| crystal | symmetry | system | measured | method | remark | result |
|---|---|---|---|---|---|---|
| Ca11Al14O32 | C2 | - | - | r2SCAN | - | static dielectric constant 6.1 |
| orthorhombic Ra3SrTe4 (radium strontium telluride) | Cmmm | - | - | r2SCAN+rVV10 shifted to the HSE06 gap | - | calculated onset above band gap 0.26 eV; onset of direct absorption at 10 per μm 3.08 eV; direct absorption at 589 nm 0.00 per μm; efficiency of an ideal solar cell 0.5 μm thick by direct absorption 7.8 % |
| CaScMg2Au4 | R-3m | - | - | r2SCAN | - | interband ε2 (0.5 eV) 118; interband ε2 (0.75 eV) 53; interband ε2 (1 eV) 26; interband ε2 (1.25 eV) 13; interband ε2 (1.5 eV) 8.4; interband ε2 (2 eV) 6.8 |
| orthorhombic Sr2CaAl2Ge2 (strontium calcium aluminum germanide) | Immm | - | - | r2SCAN | - | states at the Fermi level 0.27 per eV per atom |
| orthorhombic Zr-Co-Zn compound Zr5Co6Zn | Immm | - | - | r2SCAN | - | net magnetic moment 0.37 μB/atom |
| tetragonal Sr2CuO2F2 | I4/mmm | - | - | PBEsol+U | - | static dielectric constant 12.2 |
| tetragonal CaHgZn2Te4 (calcium mercury zinc telluride) | I-42m | (001) surface | - | r2SCAN+rVV10 | - | surface energy 0.37 J/m2 |
| scheelite SrWO4 | I41/a | - | static permittivity = 8.1 (scheelite, ceramic, microwave frequency) | PBEsol | - | static dielectric constant 9.4 |
| monoclinic La2PtGe6 (lanthanum platinum germanide) | C2/m | - | - | r2SCAN | - | electrons per atom (filled shells, La 5d) 2.2; band centre from the Fermi level (filled shells, La 5d) -2.74 eV; electrons per atom (filled shells, La 4f) 0.2; band centre from the Fermi level (filled shells, La 4f) -1.93 eV; electrons per atom (filled shells, Pt 5d) 8.9; band centre from the Fermi level (filled shells, Pt 5d) -3.90 eV |
| zinc(0001)/zirconium triselenide (001) | - | - | - | r2SCAN+rVV10 with HSE06 band edges | this method failed a lab check: a barrier's change between two metals on one substrate | electron barrier 0.36 eV; hole barrier 0.59 eV |
| a-Sn0.51In0.41W0.08O1.875 | - | - | - | r2SCAN+rVV10 | a learned potential made the glass; this method failed its lab check; its conductivities tend to be low | Allen-Feldman thermal conductivity (600 K) 0.844 W/(m K) |
| YbCo2Ga2 | I4/mmm | -2% biaxial strain in the (001) plane | - | HSE06 | - | density of states within about 0.2 eV of the Fermi level 0.574 states/eV per atom |